Compound; Space group; Theory; Result
NbAs2; C2/m; GGA-PBEsol; "unit cell volume (Z = 4) 212.6 Å³; volume per atom 17.72 Å³"
Au3Cu5Sn8; P-3m1; vdW-DF-cx; "cell volume 326.2 Å³; number of atoms in the cell 16; volume per atom 20.39 Å³"
Cu4Hf3Si2; P-62m; r²SCAN; unit-cell volume (9 atoms) 134.5 Å³
ZnZr; P4/mmm; r²SCAN; "volume of the unit cell 36.70 Å³; number of formula units Z 1; volume per atom 18.35 Å³"
La3CuO5; P63/mmc; r²SCAN; "unit cell volume 309.8 Å³; number of formula units Z 2"
AlGaTe3; Cc; r²SCAN; "unit cell volume 650.5 Å³; number of atoms in the cell 20"
MnNi2S3; P6_3/mmc; r²SCAN; "volume of the conventional unit cell 179.2 Å³; number of formula units Z 2; volume per atom 14.93 Å³"
Ba2SrBi2; P-3m1; PET-OMat-S (machine-learned potential); unit cell volume (Z = 1) 230.5 Å³